{"formula": "Fe2Ni5", "sg": "R-3m", "xc": "MACE-MPA-0 (machine-learned potential)", "cell volume (hexagonal axes, 21 atoms) [Å³]": 235.6}
{"formula": "TiPdNiGa", "sg": "No. 216", "xc": "SCAN", "unit cell volume [Å³]": 217.0, "number of atoms in the cell": 16}
{"formula": "Cu2O(PO4)", "sg": "No. 15", "xc": "r²SCAN", "volume of the unit cell (Z = 4) [Å³]": 339.5}
{"formula": "ordered LaTe0.75S0.25", "sg": "No. 166", "xc": "r2SCAN+rVV10", "cell volume V (hexagonal axes, 24 atoms) [Å³]": 757.0}
{"formula": "Si5C3", "sg": "No. 215", "xc": "GGA-PBEsol", "unit cell volume (Z = 1) [Å³]": 99.88, "volume per atom [Å³]": 12.48}
{"formula": "CaSnF6", "sg": "R-3", "xc": "r²SCAN", "volume of the conventional unit cell (hexagonal axes, Z = 3) [Å³]": 410.4}
{"formula": "MgPtIn", "sg": "No. 216", "xc": "r²SCAN", "conventional cell volume [Å³]": 252.4, "number of atoms in the cell": 12}
{"formula": "PbSnO2", "sg": "No. 74", "xc": "r2SCAN+rVV10", "volume of the unit cell [Å³]": 298.2, "number of formula units Z": 4}
{"formula": "Fe3Pt", "sg": "No. 194", "xc": "GGA-PBEsol", "volume of the conventional unit cell [Å³]": 198.0, "number of atoms in the cell": 16}
{"formula": "MgSnTeO6", "sg": "No. 149", "xc": "GGA-PBE", "volume of the conventional unit cell [Å³]": 103.4, "number of formula units Z": 1}
{"formula": "Zr3Ti6CN2", "sg": "C2/m", "xc": "TM", "unit cell volume (24 atoms) [Å³]": 366.6}
{"formula": "RaBa2Cl6", "sg": "No. 174", "xc": "r2SCAN0", "cell volume [Å³]": 269.6, "number of formula units Z": 1}
{"formula": "CsRbGe2F6", "sg": "Pm", "xc": "PBE0-1/3+SOC", "unit-cell volume [Å³]": 223.4, "number of atoms in the cell": 10}
{"formula": "LiScPdSn", "sg": "No. 216", "xc": "r²SCAN", "cell volume V [Å³]": 273.9, "number of formula units Z": 4, "volume per atom [Å³]": 17.12}
{"formula": "Pb2ZnSSe2", "sg": "No. 44", "xc": "WC", "unit cell volume (12 atoms) [Å³]": 294.3}
{"formula": "ZnGe2O3", "sg": "No. 129", "xc": "rev-vdW-DF2", "unit cell volume (Z = 2) [Å³]": 177.9}
{"formula": "MgY2Se4", "sg": "No. 82", "xc": "GGA-PBEsol", "cell volume V [Å³]": 447.5, "number of atoms in the cell": 14}
{"formula": "Cu2ZnB2O6", "sg": "No. 14", "xc": "r²SCAN", "unit cell volume [Å³]": 447.0, "number of atoms in the cell": 44}
{"formula": "C26H26Cd2N4O10", "sg": "P-1", "xc": "r2SCAN+rVV10", "volume of the unit cell [Å³]": 651.4, "number of atoms in the cell": 68}
{"formula": "K3Th2NpN6", "sg": "No. 12", "xc": "r²SCAN", "unit-cell volume (Z = 2) [Å³]": 438.5, "volume per atom [Å³]": 18.27}
{"formula": "AcIn3", "sg": "No. 221", "xc": "r²SCAN", "conventional cell volume (4 atoms) [Å³]": 118.1}
{"formula": "Tl3AsSe3", "sg": "R3m", "xc": "GGA-PBEsol", "unit cell volume (hexagonal axes) [Å³]": 583.7, "number of formula units Z": 3}
{"formula": "NbWO4", "sg": "No. 10", "xc": "BEEF-vdW", "volume of the unit cell (6 atoms) [Å³]": 78.41, "volume per atom [Å³]": 13.07}
{"formula": "ordered Ga1.5Al1.5NAs2", "sg": "No. 156", "xc": "LDA", "unit-cell volume (12 atoms) [Å³]": 219.4, "volume per atom [Å³]": 18.28}
{"formula": "W3N8", "sg": "Cmmm", "xc": "PET-OMAD-S (machine-learned potential)", "conventional cell volume (Z = 2) [Å³]": 264.9, "volume per atom [Å³]": 12.04}
{"formula": "PbCd3Se2Te2", "sg": "No. 8", "xc": "OFR2", "cell volume V (16 atoms) [Å³]": 510.9, "volume per atom [Å³]": 31.93}
{"formula": "SrP2O4F4", "sg": "No. 125", "xc": "r2SCAN+rVV10", "cell volume (Z = 2) [Å³]": 311.3}
{"formula": "AgGa2As", "sg": "No. 1", "xc": "r2SCAN+rVV10", "unit cell volume (Z = 20) [Å³]": 1600, "volume per atom [Å³]": 20.00}
{"formula": "CoCu2In3", "sg": "No. 164", "xc": "PET-OMat-S (machine-learned potential)", "cell volume V [Å³]": 98.47, "number of atoms in the cell": 6}
{"formula": "ceria (CeO2)", "sg": "No. 225", "xc": "GGA-PBE", "volume of the unit cell [Å³]": 164.3, "number of atoms in the cell": 12}
{"formula": "Ba2ZrPbO6", "sg": "No. 123", "xc": "GGA-PBE", "cell volume (Z = 1) [Å³]": 156.1, "volume per atom [Å³]": 15.61}
{"formula": "ordered Mg0.25Hg0.75Se0.25Te0.75", "sg": "No. 160", "xc": "HSE", "conventional cell volume (hexagonal axes) [Å³]": 802.3, "number of atoms in the cell": 24}